Computed values

## ScZr$_{3}$N$_{4}$ (Pm$\bar{3}$m, cubic)
r2SCAN results
magnetic moment: 0.00 μB per formula unit

## LiCu$_{2}$TaTe$_{4}$ (I$\bar{4}$2m, tetragonal)
r²SCAN+rVV10 results
magnetic moment: 0.00 μB per formula unit

## URhIn (P$\bar{6}$2m, hexagonal)
HSE12 results
remark: other calculations of this phase find no net moment
magnetic moment: 2.42 μB per formula unit

## Rb$_{2}$Mn(HPO$_{4}$)(H$_{2}$PO$_{4}$)F$_{2}$ (P2$_{1}$, monoclinic)
r²SCAN+U results
magnetic moment: 4.00 μB per formula unit

## Cr$_{2}$SbBr$_{2}$I (Pmm2, orthorhombic)
rev-vdW-DF2 results
remark: another spin order may be lower
magnetic moment: 6.6 μB per formula unit

## Fe$_{5}$Pt$_{4}$Ni (Pmmm, orthorhombic)
r²SCAN+rVV10 results
magnetic moment: 17.96 μB per formula unit

## AgZnGaSe$_{3}$ (Cm, monoclinic)
r²SCAN+rVV10 results
magnetic moment: 0.00 μB per formula unit

## CsAgCdP$_{4}$ (I$\bar{4}$m2, tetragonal)
HSEsol results
magnetic moment: 0.00 μB per formula unit

## Cu$_{4}$Ag (I4/m, tetragonal)
r2SCAN results
magnetic moment: 0.00 μB per formula unit

## MnHBr$_{4}$ (P$\bar{1}$, triclinic)
r²SCAN+U+rVV10 results
magnetic moment: 0.00 μB per formula unit

## Ti$_{4}$V$_{3}$Cr$_{5}$ (Amm2, orthorhombic)
r2SCAN results
magnetic moment: 0.00 μB per formula unit

## VNbO$_{4}$ (P2/c, monoclinic)
HSE06 results
remark: other calculations of this phase find no net moment
magnetic moment: 2.00 μB per formula unit

## rock salt lanthanum antimonide
PBE results
magnetic moment: 0.00 μB per formula unit

## Nd$_{6}$IrO$_{12}$ (R$\bar{3}$, rhombohedral)
PBEsol results
remark: doubtful; other calculations of this phase find no net moment
magnetic moment: 15.00 μB per formula unit

## Fe$_{6}$NiPt$_{5}$ (Immm, orthorhombic)
r2SCAN results
magnetic moment: 21.37 μB per formula unit

## BaSn$_{3}$O$_{4}$ (R$\bar{3}$m, rhombohedral)
r2SCAN results
magnetic moment: 0.00 μB per formula unit